Ta2S3 (space group P6322) by r²SCAN → pressure shift rate of the highest-frequency vibrational mode 4.3 cm-1/GPa, Gruneisen parameter of the highest phonon mode 1.20, minimum mode Grüneisen parameter for frequencies at or above 50 cm-1 0.33, K0 116 GPa
cuspidine-type La4Ga2O9 by r²SCAN → pressure shift rate of the highest-frequency vibrational mode 7.3 cm-1/GPa, Gruneisen parameter of the highest phonon mode 1.10, minimum mode Grüneisen parameter for frequencies at or above 50 cm-1 -0.7, K0 115 GPa
Ge1 Ni1 Ti1 (space group Pnma) by r²SCAN → pressure shift rate of the highest-frequency vibrational mode 3.5 cm-1/GPa, Gruneisen parameter of the highest phonon mode 1.92, minimum mode Grüneisen parameter for frequencies at or above 50 cm-1 1.2, K0 171 GPa
K2NiF4-type Sr2CoO4 by r2SCAN+U → pressure shift rate of the highest-frequency vibrational mode 9.3 cm-1/GPa, Gruneisen parameter of the highest phonon mode 2.02, minimum mode Grüneisen parameter for frequencies at or above 50 cm-1 0.64, K0 118 GPa
Ag1 Al1 Mg2 Te4 (space group I-42m) by r2SCAN+rVV10 → pressure shift rate of the highest-frequency vibrational mode 7.7 cm-1/GPa, Gruneisen parameter of the highest phonon mode 1.07, minimum mode Grüneisen parameter for frequencies at or above 50 cm-1 -1.1, K0 43 GPa
Fe1 Ga6 Ge6 Tb4 (space group Im-3m) by r²SCAN → pressure shift rate of the highest-frequency vibrational mode 4.5 cm-1/GPa, Gruneisen parameter of the highest phonon mode 1.85, minimum mode Grüneisen parameter for frequencies at or above 50 cm-1 1.5, K0 83 GPa
ilmenite-type MnSnO3 by r2SCAN+U → pressure shift rate of the highest-frequency vibrational mode 4.7 cm-1/GPa, Gruneisen parameter of the highest phonon mode 1.18, minimum mode Grüneisen parameter for frequencies at or above 50 cm-1 0.54, K0 155 GPa; vs expt.: MnSnO3 (perovskite structure, Pnma): bulk modulus 196 GPa (powder, isothermal, zero-pressure value from 7-20 GPa data, derivative assumed 4, static compression)
Al1 Pd2 Sr2 (space group Fdd2) by r²SCAN → pressure shift rate of the highest-frequency vibrational mode 6.8 cm-1/GPa, Gruneisen parameter of the highest phonon mode 1.18, minimum mode Grüneisen parameter for frequencies at or above 50 cm-1 0.8, K0 54 GPa
CrB-type SrGe (space group Cmcm) by r²SCAN → pressure shift rate of the highest-frequency vibrational mode 7.4 cm-1/GPa, Gruneisen parameter of the highest phonon mode 1.58, minimum mode Grüneisen parameter for frequencies at or above 50 cm-1 0.8, K0 42 GPa
HfNi5 (space group F-43m) by r²SCAN → pressure shift rate of the highest-frequency vibrational mode 3.9 cm-1/GPa, Gruneisen parameter of the highest phonon mode 1.96, minimum mode Grüneisen parameter for frequencies at or above 50 cm-1 0.6, K0 204 GPa
Ge2 Ni1 (space group Cmce) by r²SCAN → pressure shift rate of the highest-frequency vibrational mode 4.5 cm-1/GPa, Gruneisen parameter of the highest phonon mode 2.11, minimum mode Grüneisen parameter for frequencies at or above 50 cm-1 1.3, K0 123 GPa
GaVO4 (space group Cmcm) by r²SCAN → pressure shift rate of the highest-frequency vibrational mode 1.8 cm-1/GPa, Gruneisen parameter of the highest phonon mode 0.20, minimum mode Grüneisen parameter for frequencies at or above 50 cm-1 -0.1, K0 107 GPa
V2CP MAX phase (space group P63/mmc) by r²SCAN → pressure shift rate of the highest-frequency vibrational mode 4.0 cm-1/GPa, Gruneisen parameter of the highest phonon mode 1.48, minimum mode Grüneisen parameter for frequencies at or above 50 cm-1 1.1, K0 236 GPa
BaSrSiS4 (space group P21/m) by r2SCAN+rVV10 → pressure shift rate of the highest-frequency vibrational mode 4.6 cm-1/GPa, Gruneisen parameter of the highest phonon mode 0.31, minimum mode Grüneisen parameter for frequencies at or above 50 cm-1 -0.2, K0 37 GPa
La2ZnIrO6 (space group P21/c) by r²SCAN → pressure shift rate of the highest-frequency vibrational mode 6.0 cm-1/GPa, Gruneisen parameter of the highest phonon mode 1.50, minimum mode Grüneisen parameter for frequencies at or above 50 cm-1 -0.59, K0 167 GPa
MoFe2B4 (space group Immm) by r²SCAN → pressure shift rate of the highest-frequency vibrational mode 3.6 cm-1/GPa, Gruneisen parameter of the highest phonon mode 1.13, minimum mode Grüneisen parameter for frequencies at or above 50 cm-1 1.13, K0 260 GPa
As1 Sb3 Zr5 (space group P63/mcm) by r²SCAN → pressure shift rate of the highest-frequency vibrational mode 2.9 cm-1/GPa, Gruneisen parameter of the highest phonon mode 1.26, minimum mode Grüneisen parameter for frequencies at or above 50 cm-1 0.8, K0 117 GPa
cubic LaCuO3 by r²SCAN → pressure shift rate of the highest-frequency vibrational mode 6.8 cm-1/GPa, Gruneisen parameter of the highest phonon mode 2.10, minimum mode Grüneisen parameter for frequencies at or above 50 cm-1 1.09, K0 194 GPa
Bi1 Cs1 S4 Si1 (space group P21/c) by r2SCAN+rVV10 → pressure shift rate of the highest-frequency vibrational mode 5.3 cm-1/GPa, Gruneisen parameter of the highest phonon mode 0.19, minimum mode Grüneisen parameter for frequencies at or above 50 cm-1 -0.52, K0 20 GPa
Al1 Ge1 O5 Y1 (space group Pbam) by r²SCAN → pressure shift rate of the highest-frequency vibrational mode 6.1 cm-1/GPa, Gruneisen parameter of the highest phonon mode 1.34, minimum mode Grüneisen parameter for frequencies at or above 50 cm-1 0.28, K0 196 GPa
Hf1 S2 (space group R-3m) by r2SCAN+rVV10 → pressure shift rate of the highest-frequency vibrational mode 6.5 cm-1/GPa, Gruneisen parameter of the highest phonon mode 0.56, minimum mode Grüneisen parameter for frequencies at or above 50 cm-1 0.14, K0 29 GPa; vs expt.: Hf1 S2 (P-3m1): bulk modulus 31.9 GPa
CaNbO3 (space group Pnma) by r²SCAN → pressure shift rate of the highest-frequency vibrational mode 5.2 cm-1/GPa, Gruneisen parameter of the highest phonon mode 1.37, minimum mode Grüneisen parameter for frequencies at or above 50 cm-1 0.2, K0 180 GPa
Ag2 Cd1 O4 (space group I41/a) by r²SCAN → pressure shift rate of the highest-frequency vibrational mode 4.2 cm-1/GPa, Gruneisen parameter of the highest phonon mode 0.85, minimum mode Grüneisen parameter for frequencies at or above 50 cm-1 0.3, K0 123 GPa
TaO2 (space group Pbca) by r²SCAN → pressure shift rate of the highest-frequency vibrational mode 4.6 cm-1/GPa, Gruneisen parameter of the highest phonon mode 1.25, minimum mode Grüneisen parameter for frequencies at or above 50 cm-1 -0.19, K0 216 GPa
ordered Mg0.5Zn0.5Te (space group I-42d) by r2SCAN+rVV10 → pressure shift rate of the highest-frequency vibrational mode 7.7 cm-1/GPa, Gruneisen parameter of the highest phonon mode 1.31, minimum mode Grüneisen parameter for frequencies at or above 50 cm-1 -2.0, K0 45 GPa
F1 S1 Sm1 (space group P4/nmm) by r²SCAN → pressure shift rate of the highest-frequency vibrational mode 4.5 cm-1/GPa, Gruneisen parameter of the highest phonon mode 1.38, minimum mode Grüneisen parameter for frequencies at or above 50 cm-1 1.38, K0 112 GPa
Ba1 Ca2 In6 O12 (space group P-6) by r²SCAN → pressure shift rate of the highest-frequency vibrational mode 6.0 cm-1/GPa, Gruneisen parameter of the highest phonon mode 1.48, minimum mode Grüneisen parameter for frequencies at or above 50 cm-1 0.3, K0 149 GPa
BaPtSn3 (space group I4mm) by r²SCAN → pressure shift rate of the highest-frequency vibrational mode 5.4 cm-1/GPa, Gruneisen parameter of the highest phonon mode 2.20, minimum mode Grüneisen parameter for frequencies at or above 50 cm-1 0.9, K0 68 GPa
zinc-blende CdTe (space group F-43m) by r2SCAN+rVV10 → pressure shift rate of the highest-frequency vibrational mode 6.0 cm-1/GPa, Gruneisen parameter of the highest phonon mode 1.80, minimum mode Grüneisen parameter for frequencies at or above 50 cm-1 1.8, K0 42 GPa; vs expt.: bulk modulus 42 GPa (zincblende)
Ba1 Ir1 O4 (space group P-1) by r²SCAN → pressure shift rate of the highest-frequency vibrational mode 5.1 cm-1/GPa, Gruneisen parameter of the highest phonon mode 0.39, K0 59 GPa